At the PBE level, Tm2Mn2Ge3Si [Immm] shows a unit cell volume of 577.9 Å³ and a number of formula units Z of 4.

According to r²SCAN, MgCd2HgTe4 [No. 111] has a unit cell volume of 279.5 Å³ and a number of formula units Z of 1.